1. SrO (space group P63/mmc, No. 194): DFT (r2SCAN) (remark: doubtful) Poisson's ratio (Hill) 0.346, polycrystalline longitudinal sound velocity 5.107 km s⁻¹ [experiment: SrO (phase not stated): Poisson's ratio 0.208 (160 K, Hill average of single-crystal elastic constants); SrO (rock salt, Fm-3m): longitudinal speed of sound 5.674 km/s (single crystal, 300 K, Hill average from single-crystal constants, ultrasonic pulse)]